Computed values

β-tin Ge [I41/amd, #141] was studied in GGA-PBEsol, where its unit cell volume equals 73.36 Å³ and its number of atoms in the cell equals 4.

SiIn [I-4m2] was studied in PET-OMat-S (machine-learned potential), where its unit cell volume equals 86.47 Å³ and its number of atoms in the cell equals 4.

Within SevenNet-0 (machine-learned potential), Pb6SnSe7 [I4/mmm, #139] is found to have a unit-cell volume (Z = 2) of 834.0 Å³.

Tm2CO [I41/amd] was studied in r²SCAN, where its unit cell volume (16 atoms) equals 228.2 Å³.

Within GGA-PBEsol, Ta4VCrFe2 [P4/mmm, #123] is found to have a cell volume V of 227.3 Å³ and a number of formula units Z of 2.

Within r²SCAN, In2Ni [I4/mcm, #140] is found to have a unit cell volume (12 atoms) of 222.3 Å³.

LuTiTaO6 [P-31c, #163] was studied in GGA-PBEsol, where its cell volume V (Z = 2) equals 216.3 Å³.

Within MACE-MPA-0 (machine-learned potential), Hf4CO [P2/m] is found to have a unit cell volume of 94.83 Å³ and a number of formula units Z of 1.

Within GGA-PBEsol, L12 ScRh3 is found to have a unit cell volume (4 atoms) of 58.00 Å³ and a volume per atom of 14.50 Å³.

AgCu5 [P-62m, #189] was studied in GGA-PBEsol, where its unit cell volume equals 73.68 Å³ and its number of formula units Z equals 1.

Cd2SeS [P-4m2, #115] was studied in r2SCAN+rVV10, where its cell volume equals 107.4 Å³ and its number of formula units Z equals 1.

Within r2SCAN+U, CsRa2Ni2F9 [R3m, #160] is found to have a unit cell volume (hexagonal axes, Z = 3) of 656.9 Å³.